Computed values

Formula, Space group, System, Functional, Remark, Surface energy σ [J/m2]
YTlSeTe, No. 187, "(112̄0) facet, 4.2 Å thick layer", mBEEF, doubtful: it includes the strain energy of another functional's geometry, 0.32